compound; space group; method; Eg (PBEsol, f bands excluded, Hubbard-I valence) [eV]
SrEuSe2; I4_1/amd, #141; PBEsol; 1.8
Sm3Tl5; Cmcm; PBEsol; 0.0
TbSc4S5; I4/m; PBEsol; 0.0